Formula  Symmetry  Theory  Result
Al₂Pd₅Ta  I4/mmm  r2SCAN  unscreened Drude ħω_p 3.52 eV; minimum unscreened ħω_p over polarizations 2.33 eV; solar absorptivity of the opaque material 44 %; luminous transmittance of a 10 nm thick film 12 %; hyperbolic window width 0.03 eV; mean imaginary dielectric constant ε₂ due to interband transitions at wavelengths of 800 to 2500 nm 24
WSi₂O₇  P4₂2₁2  r2SCAN  bulk modulus B 81 GPa